tetragonal barium molybdate(VI) by PBEsol => unit cell volume 395.1 Å³, number of formula units Z 4